DFT results

Ni5LiSi2 (R-3m) / r2SCAN / cell volume (hexagonal axes, 24 atoms) 248.9 Å³ / volume per atom 10.37 Å³
Ga2PN (P-4m2) / PET-OMAD-S (machine-learned potential) / volume of the conventional unit cell 61.41 Å³ / number of formula units Z 1